First-principles data

| crystal | symmetry | case | theory | result |
|---|---|---|---|---|
| Co2TaGa intermetallic | Fm-3m, no. 225 | - | r2SCAN+DMFT at 600 K with a fixed double counting | relative DMFT spectral weight of the magnetic ions at the poorer gap edge (taken as 0 for no gap or a gap set by a wide band) 0.00 %; average long-lived magnetic moment of the Co atoms from DMFT 0.42 Bohr magnetons |
| Re2Ba6ON6 | R-3, no. 148 | - | PBEsol+DMFT at 600 K | relative DMFT spectral weight of the magnetic ions at the poorer gap edge (taken as 0 for no gap or a gap set by a wide band) 0.00 % |
| cubic Ni4N | - | double counting: fixed, kelvin: 600 | PBEsol+DMFT at 600 K with a fixed double counting | relative DMFT spectral weight of the magnetic ions at the poorer gap edge (taken as 0 for no gap or a gap set by a wide band) 0.00 % |
| Fe6Ni2Al intermetallic | R-3, no. 148 | double counting: fixed, bands: r2scan, kelvin: 600 | r2SCAN+DMFT at 600 K with a fixed double counting | relative DMFT spectral weight of the magnetic ions at the poorer gap edge (taken as 0 for no gap or a gap set by a wide band) 0.00 %; average long-lived magnetic moment of the Fe atoms from DMFT 1.77 Bohr magnetons |
| Fe3CoBe16Si4 | P-43m | double counting: fixed, bands: pbesol, kelvin: 600 | PBEsol+DMFT at 600 K with a fixed double counting | relative DMFT spectral weight of the magnetic ions at the poorer gap edge (taken as 0 for no gap or a gap set by a wide band) 0.00 % |
| Z phase (TaCrN) | - | double counting: following, bands: r2scan, kelvin: 600 | r2SCAN+DMFT at 600 K | relative DMFT spectral weight of the magnetic ions at the poorer gap edge (taken as 0 for no gap or a gap set by a wide band) 0.00 % |
| Cr3Al2Ge | P-3m1 | j: 0.55, double counting: fixed, bands: r2scan, kelvin: 600 | r2SCAN+DMFT at 600 K with J = 0.55 eV and a fixed double counting | relative DMFT spectral weight of the magnetic ions at the poorer gap edge (taken as 0 for no gap or a gap set by a wide band) 0.00 % |
| CrTa9Nb2S6 (chromium tantalum niobium sulfide) | Pma2, no. 28 | double counting: fixed, bands: pbesol, kelvin: 600 | PBEsol+DMFT at 600 K with a fixed double counting | relative DMFT spectral weight of the magnetic ions at the poorer gap edge (taken as 0 for no gap or a gap set by a wide band) 0.00 % |
| L12 CrPt3 | Pm-3m | - | r2SCAN+DMFT at 600 K with a fixed double counting | relative DMFT spectral weight of the magnetic ions at the poorer gap edge (taken as 0 for no gap or a gap set by a wide band) 0.00 % |
| Ta2Fe3Ge (tantalum iron germanide) | P63/mmc, no. 194 | double counting: fixed, kelvin: 600 | r2SCAN+DMFT at 600 K with a fixed double counting | relative DMFT spectral weight of the magnetic ions at the poorer gap edge (taken as 0 for no gap or a gap set by a wide band) 0.00 % |
| Mn2Al9 | Amm2 | - | r2SCAN+DMFT at 600 K with a fixed double counting | relative DMFT spectral weight of the magnetic ions at the poorer gap edge (taken as 0 for no gap or a gap set by a wide band) 0.00 % |
| VPd5Se | P4/mmm | double counting: fixed, bands: pbesol, kelvin: 600 | PBEsol+DMFT at 600 K with a fixed double counting | relative DMFT spectral weight of the magnetic ions at the poorer gap edge (taken as 0 for no gap or a gap set by a wide band) 0.00 % |
| ScMnAu4 | P4/mmm | double counting: fixed, bands: r2scan, kelvin: 600 | r2SCAN+DMFT at 600 K with a fixed double counting | relative DMFT spectral weight of the magnetic ions at the poorer gap edge (taken as 0 for no gap or a gap set by a wide band) 0.00 %; average long-lived magnetic moment of the Mn atoms from DMFT 3.81 Bohr magnetons |
| VCo4 intermetallic | I4/m, no. 87 | double counting: fixed, bands: pbesol, kelvin: 600 | PBEsol+DMFT at 600 K with a fixed double counting | relative DMFT spectral weight of the magnetic ions at the poorer gap edge (taken as 0 for no gap or a gap set by a wide band) 0.00 % |
| MgMo2O4 | Fd-3m | u: 4.2, double counting: following, bands: r2scan, kelvin: 600 | r2SCAN+DMFT at 600 K with U = 4.2 eV | relative DMFT spectral weight of the magnetic ions at the poorer gap edge (taken as 0 for no gap or a gap set by a wide band) 85 % |
| Fe2Ge (iron germanide) | P-3m1, no. 164 | double counting: fixed, bands: r2scan, kelvin: 600 | r2SCAN+DMFT at 600 K with a fixed double counting | relative DMFT spectral weight of the magnetic ions at the poorer gap edge (taken as 0 for no gap or a gap set by a wide band) 0.00 %; average long-lived magnetic moment of the Fe atoms from DMFT 1.11 Bohr magnetons |
| CsCrN2 (cesium chromium nitride) | Fd-3m, no. 227 | - | r2SCAN+DMFT at 600 K | relative DMFT spectral weight of the magnetic ions at the poorer gap edge (taken as 0 for no gap or a gap set by a wide band) 0.00 % |
| V3Ni | Pm-3n | - | PBEsol+DMFT at 600 K with a fixed double counting | relative DMFT spectral weight of the magnetic ions at the poorer gap edge (taken as 0 for no gap or a gap set by a wide band) 0.00 % |
| Ba2Ti2O5 (barium titanium oxide) | P4/mmm, no. 123 | - | r2SCAN+DMFT at 600 K | relative DMFT spectral weight of the magnetic ions at the poorer gap edge (taken as 0 for no gap or a gap set by a wide band) 0.00 % |
| Ti2Nb3Fe10Sn5 | I4/mmm | - | PBEsol+DMFT at 600 K with a fixed double counting | relative DMFT spectral weight of the magnetic ions at the poorer gap edge (taken as 0 for no gap or a gap set by a wide band) 0.00 % |
| MoMnC (molybdenum manganese carbide) | P2/m, no. 10 | - | r2SCAN+DMFT at 600 K with a fixed double counting | relative DMFT spectral weight of the magnetic ions at the poorer gap edge (taken as 0 for no gap or a gap set by a wide band) 0.00 % |
| YZrFe4 intermetallic | F-43m, no. 216 | - | PBEsol+DMFT at 600 K with a fixed double counting | relative DMFT spectral weight of the magnetic ions at the poorer gap edge (taken as 0 for no gap or a gap set by a wide band) 0.00 %; average long-lived magnetic moment of the Fe atoms from DMFT 1.22 Bohr magnetons |
| Nb2S | C2/m | - | PBEsol+DMFT at 600 K with a fixed double counting | relative DMFT spectral weight of the magnetic ions at the poorer gap edge (taken as 0 for no gap or a gap set by a wide band) 0.00 % |
| ReCo2 intermetallic | Fd-3m, no. 227 | double counting: fixed, bands: r2scan, kelvin: 600 | r2SCAN+DMFT at 600 K with a fixed double counting | relative DMFT spectral weight of the magnetic ions at the poorer gap edge (taken as 0 for no gap or a gap set by a wide band) 0.00 % |
| A15 PdV3 | - | double counting: fixed, kelvin: 600 | r2SCAN+DMFT at 600 K with a fixed double counting | relative DMFT spectral weight of the magnetic ions at the poorer gap edge (taken as 0 for no gap or a gap set by a wide band) 0.00 % |
| Zr2Cr4Si5 (zirconium chromium silicide) | Ibam, no. 72 | double counting: fixed, kelvin: 600 | PBEsol+DMFT at 600 K with a fixed double counting | relative DMFT spectral weight of the magnetic ions at the poorer gap edge (taken as 0 for no gap or a gap set by a wide band) 0.00 % |
| Ba2FeN (barium iron nitride) | I4/mcm, no. 140 | double counting: fixed, bands: r2scan, kelvin: 600 | r2SCAN+DMFT at 600 K with a fixed double counting | relative DMFT spectral weight of the magnetic ions at the poorer gap edge (taken as 0 for no gap or a gap set by a wide band) 0.00 % |
| Hf2Fe3Si (hafnium iron silicide) | P63/mmc, no. 194 | - | r2SCAN+DMFT at 600 K with a fixed double counting | relative DMFT spectral weight of the magnetic ions at the poorer gap edge (taken as 0 for no gap or a gap set by a wide band) 0.00 % |
| alpha-Sr2CrO4 | I4/mmm | double counting: following, bands: pbesol, kelvin: 600 | PBEsol+DMFT at 600 K | relative DMFT spectral weight of the magnetic ions at the poorer gap edge (taken as 0 for no gap or a gap set by a wide band) 0.00 % |
| Mn2AlC | P63/mmc | double counting: fixed, bands: r2scan, kelvin: 600 | r2SCAN+DMFT at 600 K with a fixed double counting | relative DMFT spectral weight of the magnetic ions at the poorer gap edge (taken as 0 for no gap or a gap set by a wide band) 0.00 % |
| Fe3Ir5 intermetallic | Cmmm, no. 65 | - | PBEsol+DMFT at 600 K with a fixed double counting | relative DMFT spectral weight of the magnetic ions at the poorer gap edge (taken as 0 for no gap or a gap set by a wide band) 0.00 % |
| CrV2O7 | C2/c | double counting: following, bands: r2scan, kelvin: 600 | r2SCAN+DMFT at 600 K | relative DMFT spectral weight of the magnetic ions at the poorer gap edge (taken as 0 for no gap or a gap set by a wide band) 0.00 % |